{"compound": "MnZnSb", "space_group": "P2₁/m", "method": "DFT-r2SCAN", "resistivity times mean free path along worst axis [×10⁻¹⁶ Ω m²]": 62.1}
{"compound": "amorphous SiO₂/largely crystalline HfO₂ with an oxide layer whose cations are 75% Sr and 25% Sc", "method": "r2SCAN with HSE06's opening", "remark": "a learned potential made the glass", "computed slab gap [eV]": 4.852}
{"compound": "P-3m1 SrMg2Sb2(10-11) on P21/m ZrSe3(001)", "method": "r2SCAN+rVV10", "work of separation [J/m²]": 0.53, "shortest distance across [Å]": 2.69}
{"compound": "Mg₂Pt₅Sn", "space_group": "Pbam", "method": "DFT-r2SCAN", "electrons per atom (filled shells, Pt 5d)": 9.2, "band centre from the Fermi level (filled shells, Pt 5d) [eV]": -3.41, "electrons per atom (filled shells, Sn 5s)": 1.4, "band centre from the Fermi level (filled shells, Sn 5s) [eV]": -8.88, "electrons per atom (filled shells, Sn 5p)": 3.0, "band centre from the Fermi level (filled shells, Sn 5p) [eV]": -4.61}
{"compound": "GaSnAsO6", "space_group": "P312", "system": "(11-20) surface", "method": "DFT-r2SCAN", "surface energy [J/m2]": 1.33}
{"compound": "GaAl₂N₃", "space_group": "Cmc2₁", "method": "DFT-r2SCAN", "volume [Å³/atom]": 10.7}
{"compound": "Ca₅PdPt₄", "space_group": "P4/mmm", "method": "DFT-r2SCAN", "mean Bader charge (Ca) [e]": 1.36, "mean Bader charge (Pd) [e]": -1.18, "mean Bader charge (Pt) [e]": -1.41}
{"compound": "Ir₃Si", "space_group": "I4/mcm", "method": "r2SCAN+DMFT at 600 K with a fixed double counting", "magnetic ions' share of the states at the poorer edge of the gap by DMFT, taken as 0 if there is no gap or a wide band sets it [%]": 0.00}
{"compound": "La₂CeAu₂Zn₂Si₄", "space_group": "Immm", "method": "DFT-r2SCAN", "field gradient Vzz (La) [×10²¹ V/m²]": 3.85, "quadrupole coupling size (La) [MHz]": 19.2, "highest NQR line (La) [MHz]": 4.01, "field gradient Vzz (Zn) [×10²¹ V/m²]": -3.71, "field gradient's asymmetry (Zn)": 0.03}
{"compound": "Ag₂HgGeS₄", "space_group": "Pc", "method": "DFT-HSE06", "computed least direct gap [eV]": 1.54}
{"compound": "RhI₃", "space_group": "C2/m", "method": "r2SCAN+rVV10", "elastic constant (C46) [GPa]": -0.5}
{"compound": "Ba2DySbO6", "space_group": "Fm-3m", "system": "Dy vacancy, in the growth that favours it most", "method": "r2SCAN with HSE06 band edges", "remark": "further charges may be stable", "formation energy with Fermi level at valence band top (charge +1) [eV]": 3.14, "formation energy with Fermi level at valence band top (charge 0) [eV]": 4.43, "formation energy with Fermi level at valence band top (charge -1) [eV]": 6.31, "formation energy with Fermi level at valence band top (charge -2) [eV]": 6.77, "formation energy with Fermi level at valence band top (charge -3) [eV]": 8.04}
{"compound": "Ti₃V₂N₅", "space_group": "P4/mmm", "system": "no spin", "method": "DFT-r2SCAN", "computed band gap [eV]": 0.00}
{"compound": "Fr₂TlCuF₆", "space_group": "Fm3̄m", "method": "DFT-r2SCAN", "energy above hull [meV/atom]": 27, "density [g/cm³]": 7.22, "formation energy with spin-orbit coupling [eV/atom]": -2.319}
{"compound": "Th3P4-type Nd₃S₄", "method": "DFT-r2SCAN", "interband ε2 (3 eV)": 0.92, "interband ε2 (5 eV)": 10}
{"compound": "LaAg₈In₃", "space_group": "P3m1", "method": "DFT-r2SCAN", "states at the Fermi level [per eV per atom]": 0.27}